Calculated properties

compound & space group & system & functional & γ [mJ/(mol K²)] \\
\hline
tetragonal AlSnIr$_2$Fe$_2$Ti$_2$ & P$\bar{4}$m2, tetragonal & - & PBEsol+DMFT & 30.312 \\
tetragonal Sn$_2$TiZr$_5$ & I4/mmm, tetragonal & - & PBEsol+DMFT & 26.096 \\
VS & Pnma & - & PBEsol+DMFT & 7.344 \\
tetragonal Ti$_2$YN$_3$ & I4/mmm, tetragonal & - & PBEsol+DMFT & 6.804 \\
tetragonal ZnRh$_5$ & P4/mmm, tetragonal & - & PBEsol+DMFT & 24.048 \\
(10$\bar{1}$0)-oriented trigonal CuNi$_2$Co$_2$ surface & P$\bar{3}$m1, trigonal & 6.4 Å thick film & PBEsol+DMFT & 92.25 \\
YCo2Si2 & Fmmm & on the lattice of UCo2Si2 & PBEsol+DMFT & 8.595 \\
Ti3Ga & Pm-3n & - & PBEsol+DMFT & 16.580 \\
orthorhombic AlPt$_4$Ti & Cmmm, orthorhombic & (001) plane strained biaxially by +2% & PBEsol+DMFT & 6.264 \\
Ti4ZrN4 & I4/m & on the lattice of Hf4ZrN4 & PBEsol+DMFT & 14.931 \\
hexagonal Al$_3$Rh & P6$_3$/mmc, hexagonal & - & PBEsol+DMFT & 1.692 \\
CoPt2Cu4 & Immm & - & PBEsol+DMFT & 87.64 \\
MoPtGa & Cmmm & - & PBEsol+DMFT & 4.083 \\
tetragonal AlCo$_5$Si$_4$ & P4/mmm, tetragonal & - & PBEsol+DMFT & 38.94 \\
paramontroseite vanadium dioxide (VO2) & - & (010) plane strained biaxially by -2.4% & PBEsol+DMFT & 24.480 \\
orthorhombic VTa$_7$ & Pmmm, orthorhombic & (100) plane strained biaxially by -1.6% & PBEsol+DMFT & 28.776 \\